First-principles data

crystal, symmetry, system, method, remark, electron effective mass m* [m0]
monoclinic TlPuCl₄, C2/c, -, r²SCAN+rVV10, -, 27.00
triclinic CuSe₆Br₂, P1̄, -, r²SCAN+rVV10, -, 4.20
MgGeO2, Cm, -, r²SCAN+rVV10, doubtful, 0.60
C18H20CuN6O14, P-1, -, r²SCAN+rVV10, -, 6.30
C10H12O8, P-1, at 1 GPa, DFT-LDA, doubtful, 5.29
monoclinic RbUBS₄, P2₁/m, -, r2SCAN meta-GGA, -, 4.40
monoclinic Mg₂TaN₃, C2/c, -, r2SCAN meta-GGA, -, 0.64
tetragonal ScSnMoO₆, P4₂nm, -, r²SCAN+U, -, 7.00